InGa3Sb4 (P-43m)
functional: r²SCAN
volume of the unit cell (8 atoms): 243.2 Å³

Ta3Cr2NbC6 (Pmm2)
functional: PET-OMat-S (machine-learned potential)
volume of the unit cell (12 atoms): 127.8 Å³

Sr3Al2Cd4 (C2/m)
functional: PET-OMat-S (machine-learned potential)
volume of the unit cell: 522.6 Å³
number of atoms in the cell: 18

2H-silver cobaltite (P6_3/mmc)
functional: r²SCAN
volume of the unit cell: 86.99 Å³
number of formula units Z: 2
volume per atom: 10.87 Å³

rock-salt BaSe (Fm-3m)
functional: PBEsol+SOC
volume of the unit cell (8 atoms): 280.9 Å³

WMnNiAl (F-43m)
functional: HSE06
volume of the unit cell (Z = 4): 200.4 Å³
volume per atom: 12.53 Å³

Pb2Cd3HgSe2Te4 (Cm)
functional: PBEsol
volume of the unit cell (24 atoms): 768.6 Å³

Cs2Zn2SnTe4 (C2/m)
functional: MS0
volume of the unit cell: 654.4 Å³
number of atoms in the cell: 18